With r²SCAN, we obtain for Gd₂HfO₅ (Cmcm, orthorhombic) an electron effective mass of 0.61 electron masses.